Computed values

Q: What does r2SCAN give for the In/In2AsP(001) contact?
A: The interface energy is 0.37 J/m².

Q: What does r2SCAN give for the La3In/O-terminated diamond(110) contact?
A: The interface energy is -3.56 J/m².

Q: What does r2SCAN give for the Y3Ge5/InAlP2(001) contact?
A: The interface energy is -0.291 J/m².

Task: estimate the r2SCAN result for TiGe2 on AlP(001).
Answer: interface energy 1.13 J/m²